Computed values

1. CoZnGe (P4/nmm): r²SCAN volume of the conventional unit cell (6 atoms) 82.20 Å³
2. LiCaP (P4/nmm): r²SCAN volume of the conventional unit cell (6 atoms) 115.1 Å³, volume per atom 19.19 Å³